Simulation summary

C15b SnCu4Mg(110) slab, outermost layer a half layer of Cu, subsurface MgCu2Sn / DFT-r2SCAN / surface energy σ 1.39 J/m²
ScIr6Si4 (P-6m2) / DFT-r2SCAN / number of electrons in occupied 3d states per Sc atom 1.8 / Sc 3d-band center vs. EF (occupied states) -2.71 eV / number of electrons in occupied 5d states per Ir atom 8.1 / Ir 5d-band center vs. EF (occupied states) -3.63 eV / number of electrons in occupied 3p states per Si atom 2.8 / Si 3p-band center vs. EF (occupied states) -5.10 eV
Mg2TaN3 (C2/m), Mg vacancy, site 2d at 0 0.5 0.5 / r2SCAN with HSE06 band edges / ε(−2/+4) − Ev 0.49 eV / Ec − ε(−2/+4) 1.64 eV
4H-SiC, complex formed by carbon on the silicon site and an oxygen interstitial defect (C_Si–O_i) / DFT-HSE06 (remark: C_Si–O_i(+3) can rearrange into a lower defect; the host may rearrange around C_Si–O_i(+3); C_Si–O_i can rearrange into a lower defect) / pairing energy (C_Si⁰ + O_i⁺¹ + 2 h⁺ → (C_Si–O_i)⁺³, positive = bound) 1.95 eV
Ga2RuY6 (P-62m) / DFT-r2SCAN / reflectance dip wavelength 560 nm / reflectivity at the dip 43 %
AlInMgS4 (I-4) / DFT-HSE06 / high-frequency dielectric constant 4.38 / n 2.09 / linear birefringence 0.021 / reflectivity below the band gap 0.125 / electronic polarizability 21.3 Å³ per formula unit
In3MgK3Cl8 (R-3m) / r2SCAN+rVV10 / ⟨V_Bader⟩(K) 21.0 Å³ / ⟨V_Bader⟩(Mg) 5.7 Å³ / ⟨V_Bader⟩(In) 31.6 Å³ / ⟨V_Bader⟩(Cl) 33.9 Å³
Sb2Se3 (R-3c), conduction electrons / r2SCAN with spin–orbit coupling (remark: The undoped crystal's own electrons and holes change the coefficient by 10 μV/K or more up to 10¹⁹ per cm³ at 300 K, up to 10²⁰ at 600 K and up to 10²⁰ at 900 K, and the second set's often at heavier doping and lower temperature too. Those values hang on the gap, and on giving electrons and holes the same relaxation time. r2SCAN usually makes a gap too narrow. HSE06 gives these bands a gap of 0.30 eV) / S at carrier concentration 1e+18 cm⁻³ and T = 900 K -38 μV K⁻¹ / S at carrier concentration 1e+19 cm⁻³ and T = 900 K -63 μV K⁻¹ / S at carrier concentration 1e+20 cm⁻³ and T = 900 K -195 μV K⁻¹ / S at carrier concentration 1e+21 cm⁻³ and T = 900 K -110 μV K⁻¹
Au4CaSr (Immm) / DFT-r2SCAN / ε2^inter(3 eV) 7.4 / ε2^inter(5 eV) 4.7
Zn2Pd2La3Si4 (Immm) / DFT-r2SCAN / real part of the dielectric function at 633 nm 1.9 / imaginary part of the relative permittivity at 633 nm 14
Pt2YGeSi (P4/nmm) / DFT-r2SCAN / total DOS at the Fermi energy calculated with SOC 0.48 per eV per atom
C17H10F4N2 (P-1) / r2SCAN+rVV10 / valence-band separation Ev1 − Ev2 0.21 eV
Al4NiPtRu2(11-20) slab (R-3m), 4.2 Å film / r2SCAN+rVV10 / surface energy σ 2.40 J/m²
Nb3Ta5C2N2 (P3m1), neutral nitrogen vacancy defect (VN) (next to 6 Ta), 48-atom cell / r2SCAN-L / density of states within about 0.4 eV of the Fermi energy 0.464 states/eV per atom
NiBaO2 (Cmcm) / r2SCAN+U / Froehlich coupling parameter of the electron polaron 5.13 / electron polaron binding energy 146 meV / hole polaron coupling constant (Froehlich alpha) 6.20 / average longitudinal optical (LO) phonon energy 26 meV
Pb2RuO5 (I4mm) / r2SCAN+rVV10 / energy above the hull (EAH) 116 meV atom⁻¹ / cohesion energy 4.51 eV per atom / calculated density 7.08 g/cm³ / E_form (SOC) -1.052 eV per atom